First-principles data

formula	space group	theory	result
EuPdTl$_2$	Cmcm, #63	DFT (r2SCAN)	Eu local moment 6.85 Bohr magnetons
Sr$_2$NiPtO$_6$	P2$_1$/c, #14	r2SCAN+U	Ni local moment 1.72 Bohr magnetons; Pt local moment 0.63 Bohr magnetons
Ba$_2$Cu$_2$RhO$_6$	C2/m, #12	r2SCAN+U	Cu local moment 0.46 Bohr magnetons; Rh local moment 0.71 Bohr magnetons
Zr$_5$Mn	P4/mmm, #123	DFT (r2SCAN)	Mn local moment 3.76 Bohr magnetons